compound, symmetry, theory, smallest principal electron effective mass [m0], electron effective mass along the heaviest direction [m0], m_e* (DOS) [m0], 300 K effective density of conduction-band states N_C [per cm³], hole effective mass m_p* [m0], smallest principal hole effective mass [m0]
1T-VS2, -, HSE06, 0.28, 3.9, 0.60, 1.2e+19, 0.28, 0.19
Sr2Cu2O5, Pbam, HSE06 with spin–orbit coupling, 0.17, 1.1, 0.52, 9.4e+18, 1.1, 0.77